DFT results

r2SCAN meta-GGA predicts that Pb3Ag7 (C2/m) (under an applied pressure of 2.5 GPa) has a maximum distance from Ag to its first-shell neighbors of 3.234 Å and a volumetric strain of -3.208 %.